BaZn2P2 [P-3m1] by DFT (PBEsol) -> volume of the conventional unit cell 106.8 Å³, number of atoms in the cell 5
CsPbI$_{2}$Br perovskite [P4/mmm, #123] by MACE-MPA-0 (machine-learned potential) -> volume of the conventional unit cell (Z = 1) 247.8 Å³, volume per atom 49.55 Å³
CsLuZnO3 [Cmcm] by r²SCAN+rVV10 -> volume of the conventional unit cell (Z = 4) 371.8 Å³
hexagonal ordered Hg$_{0.5}$Zn$_{0.5}$Te [P6$_{3}$mc, #186] by DFT (PBEsol) -> volume of the conventional unit cell 248.8 Å³, number of atoms in the cell 8, volume per atom 31.11 Å³
orthorhombic Fe$_{5}$Ga$_{3}$ [Cmmm, #65] by SevenNet-l3i5 (machine-learned potential) -> volume of the conventional unit cell 199.6 Å³, number of formula units Z 2, volume per atom 12.48 Å³
Nb4Cr2Si5 [Ibam] by r2SCAN meta-GGA -> volume of the conventional unit cell (44 atoms) 637.6 Å³
Au2Ga2Se3S [Pm] by r²SCAN+D3(BJ) -> volume of the conventional unit cell 193.4 Å³, number of atoms in the cell 8, volume per atom 24.17 Å³
tetragonal MgFeRh$_{2}$ [P4/mmm, #123] by r2SCAN meta-GGA -> volume of the conventional unit cell 56.20 Å³, number of atoms in the cell 4
trigonal PdNi$_{6}$Au$_{3}$Sn$_{2}$ [P-3m1, #164] by r2SCAN meta-GGA -> volume of the conventional unit cell (Z = 1) 168.8 Å³
trigonal Cu$_{2}$AuCl$_{3}$ [P-3m1, #164] by PBE+D3 -> volume of the conventional unit cell (Z = 1) 108.5 Å³
YScCu6 [P4/mmm] by MACE-MPA-0 (machine-learned potential) -> volume of the conventional unit cell 123.0 Å³, number of formula units Z 1
tetragonal LuAu$_{2}$GaS$_{4}$ [I-4, #82] by PET-OMat-S (machine-learned potential) -> volume of the conventional unit cell (16 atoms) 377.1 Å³
orthorhombic MgSeO$_{3}$ [Pnma, #62] by r²SCAN+rVV10 -> volume of the conventional unit cell (Z = 4) 224.4 Å³, volume per atom 11.22 Å³
SrAg4Ga2 [Cmmm] by r2SCAN meta-GGA -> volume of the conventional unit cell 287.8 Å³, number of formula units Z 2
orthorhombic LiH$_{2}$OCl [Cmcm, #63] by r2SCAN meta-GGA -> volume of the conventional unit cell (Z = 8) 442.5 Å³
NaAlGe [P4/nmm] by vdW-DF2 -> volume of the conventional unit cell (Z = 2) 136.7 Å³